DFT results

P in Amm2, #38
functional: r2SCAN+D3(BJ)
maximum first-shell bond length around phosphorus: 2.332 Å